At the DFT-HSE06 level, S on O's site in amorphous Nb2O5 (mean over sites) (remark: this method failed its lab check; a learned potential made the glass) shows an effective correlation energy U for charge state +1 of -1.38 eV and an effective correlation energy U for charge state 0 of 2.08 eV.